DFT results

Compound; Functional; Result
hexagonal Pd₂Si(101̄0)/cubic BeSe(110); r2SCAN+rVV10; "minimum atom–atom distance between film and substrate 2.36 angstrom; dipole potential step across the interface -0.000965 eV"
Pm-3m MgAg(110) on F-43m ZnS(110); r2SCAN+rVV10; "minimum atom–atom distance between film and substrate 2.52 angstrom; dipole potential step across the interface -0.455 eV"
cubic Pd(110)/cubic InSb(110); r2SCAN+rVV10; "minimum atom–atom distance between film and substrate 2.57 angstrom; dipole potential step across the interface 0.704 eV"
cubic TiTc(110)/orthorhombic InBr(010); r2SCAN+rVV10; "minimum atom–atom distance between film and substrate 2.58 angstrom; dipole potential step across the interface 1.43 eV"
Pm-3n V3Si(100) on Pa-3 RuTe2(100); r2SCAN+rVV10; "minimum atom–atom distance between film and substrate 2.59 angstrom; dipole potential step across the interface -0.75 eV"
hexagonal ZrB₂(101̄1)/tetragonal NbAs(001); r2SCAN+rVV10; minimum atom–atom distance between film and substrate 2.16 angstrom
C2/m NbSb2(20-1) on P-3m1 SrMg2N2(10-11), fit 2; r2SCAN+rVV10; "minimum atom–atom distance between film and substrate 2.25 angstrom; dipole potential step across the interface 2.25 eV"
Pm-3m FeRh(100) on Fmmm Rb2P3(111); r2SCAN+rVV10; "minimum atom–atom distance between film and substrate 2.34 angstrom; dipole potential step across the interface 2.47 eV"
Fd-3m ZnGa2O4(100) on P42/nmc Zn3P2(001); r2SCAN+rVV10; minimum atom–atom distance between film and substrate 1.90 angstrom
tetragonal In(101)/orthorhombic Ca₃SiO(110); r2SCAN+rVV10; "minimum atom–atom distance between film and substrate 2.61 angstrom; dipole potential step across the interface 1.07 eV"
hexagonal Hf₅Ge₃(101̄0)/hexagonal WSe₂(0001); r2SCAN+rVV10; "minimum atom–atom distance between film and substrate 2.68 angstrom; dipole potential step across the interface -0.46 eV"
cubic FeCo(110)/cubic Lu₂O₃(110); r2SCAN+rVV10; "minimum atom–atom distance between film and substrate 1.96 angstrom; dipole potential step across the interface 2.39 eV"
tetragonal TiAl(110)/rhombohedral InSe(0001); r2SCAN+rVV10; "minimum atom–atom distance between film and substrate 2.53 angstrom; dipole potential step across the interface -0.883 eV"
orthorhombic Pd₃S(001)/GaSe(0001) (P6̄m2); r2SCAN+rVV10; minimum atom–atom distance between film and substrate 2.44 angstrom
hexagonal Ti(0001)/cubic Cu₃NbS₄(110); r2SCAN+rVV10; minimum atom–atom distance between film and substrate 2.33 angstrom
TiSi₂(010) (Fddd)/rhombohedral TeO₃(0001); r2SCAN+rVV10; "minimum atom–atom distance between film and substrate 1.61 angstrom; dipole potential step across the interface -3.20 eV"